Task: estimate the DFT-r2SCAN result for SrCF (space group C2/m, no. 12) ((001) plane strained biaxially by -4.5%, remaining dimensions unchanged).
Answer: effective mass of electrons 0.80 m_0

Task: estimate the HSE06+D3(BJ) result for POBr (space group P4/nmm, no. 129).
Answer: effective mass of electrons 0.20 m_0

Q: What does r2SCAN+rVV10 give for Rb₃SrCa₂Cl₉ (space group P-3m1, no. 164)?
A: The effective mass of electrons is 0.45 m_0.

Task: estimate the rVV10 result for C₄O₂Se₄ (space group P2₁/c, no. 14) (under biaxial strain of +0.75% in the (010) plane).
Answer: effective mass of electrons 1.78 m_0